Computed values

ordered Mg₀.₅Cd₀.₅O (#59) by DFT-PBEsol (remark: without LO-TO splitting) → top optical phonon 498 cm-1
HgAsP (#156) by r²SCAN+rVV10 and r²SCAN → strongest infrared line 340 cm-1, strongest infrared line's intensity 14.7 km/mol, total infrared intensity 15.7 km/mol, highest polar longitudinal frequency 429 cm-1
Sc5Zr4 (I4/mmm) by DFT-r2SCAN → states at the Fermi level 1.18 per eV per atom
Tl₃AsCl₆ (#14) by r²SCAN+rVV10 → electrons per atom (filled shells, Tl 6s) 1.9, band centre from the valence band top (filled shells, Tl 6s) -3.76 eV, electrons per atom (filled shells, Tl 6p) 0.8, electrons per atom (filled shells, As 4s) 2.0, band centre from the valence band top (filled shells, As 4s) -9.71 eV, electrons per atom (filled shells, As 4p) 2.2
ordered Mg₀.₅Hg₀.₅O (#166), uniaxial strain ε = -1.2% along [0001] by SevenNet-0 (machine-learned potential) → energy relative to the unstrained cell 2.327 meV/atom, uniaxial stress, positive in tension -4.413 GPa
SrNb2O6 (Pbam), electrons by HSE06 + SOC → Seebeck coefficient at 600 K (doping 1e+18 per cm³) -593 μV/K, Seebeck coefficient at 600 K (doping 1e+19 per cm³) -396 μV/K, Seebeck coefficient at 600 K (doping 1e+20 per cm³) -207 μV/K, Seebeck coefficient at 600 K (doping 1e+21 per cm³) -64 μV/K
Ag₂MnAsSe₄ (#82) by r²SCAN+rVV10 → field gradient Vzz (Mn) 0.06 ×10²¹ V/m², field gradient's asymmetry (Mn) 0.00, quadrupole coupling size (Mn) 0.489 MHz, highest NQR line (Mn) 0.147 MHz, field gradient Vzz (As) -0.29 ×10²¹ V/m², field gradient's asymmetry (As) 0.00
Pt₂Cm₂O₇ (#227) by DFT-r2SCAN → sizes of spin moments (with spin-orbit coupling, Cm) 6.09 μB